{"compound": "monoclinic Ta3NbV2AsP5", "space_group": "Cm", "method": "PBEsol", "cell volume V [Å³]": 358.8, "number of formula units Z": 2, "volume per atom [Å³]": 14.95}
{"compound": "tetragonal FePt6Au", "space_group": "I4/mmm", "method": "MACE-MPA-0 (machine-learned potential)", "conventional cell volume (16 atoms) [Å³]": 249.6}
{"compound": "monoclinic AgHgNiCl6", "space_group": "Pc", "method": "r²SCAN+rVV10", "unit cell volume (Z = 2) [Å³]": 402.3}
{"compound": "tetragonal PbCaTi2O6", "space_group": "I-42m", "method": "PBE", "unit-cell volume (20 atoms) [Å³]": 242.0}
{"compound": "cubic Zr3As4", "space_group": "I-43d", "method": "SG4", "cell volume [Å³]": 524.6, "number of atoms in the cell": 28}
{"compound": "YHfInGa", "space_group": "F-43m", "method": "r²SCAN+D3(BJ)", "unit cell volume (16 atoms) [Å³]": 349.4}
{"compound": "Mg2Zn2STe3", "space_group": "Pmm2", "method": "PBEsol", "volume of the conventional unit cell (8 atoms) [Å³]": 222.8}
{"compound": "Heusler Pd2MnSn", "method": "r2SCAN", "cell volume [Å³]": 260.8, "number of formula units Z": 4}
{"compound": "CdO", "space_group": "I4/m", "method": "r2SCAN", "volume of the unit cell (Z = 8) [Å³]": 309.0, "volume per atom [Å³]": 19.32}
{"compound": "trigonal nickel disilicide (NiSi2)", "space_group": "P-3m1", "method": "PBE", "unit cell volume [Å³]": 38.28, "number of atoms in the cell": 3}
{"compound": "TaPt5", "space_group": "C2/m", "method": "LDA", "unit cell volume (12 atoms) [Å³]": 179.6}
{"compound": "rhombohedral Sc5Sb4Se", "space_group": "R-3m", "method": "r2SCAN", "unit cell volume (hexagonal axes, Z = 3) [Å³]": 732.3}
{"compound": "monoclinic CaCu2Sn2", "space_group": "C2/m", "method": "AM05", "unit cell volume (10 atoms) [Å³]": 208.7}
{"compound": "hexagonal RuZn2Ge", "space_group": "P63/mmc", "method": "SevenNet-l3i5 (machine-learned potential)", "remark": "doubtful: it relaxed to a cell whose proportions differ from the given one's by over 8%", "cell volume V [Å³]": 120.1, "number of formula units Z": 2}
{"compound": "cubic MnCrGa2", "space_group": "Fm-3m", "method": "PET-OMat-S (machine-learned potential)", "cell volume V (Z = 4) [Å³]": 218.3}
{"compound": "Au3AlGa2Se6", "space_group": "C2/m", "method": "PBEsol", "volume of the unit cell [Å³]": 553.5, "number of formula units Z": 2, "volume per atom [Å³]": 23.06}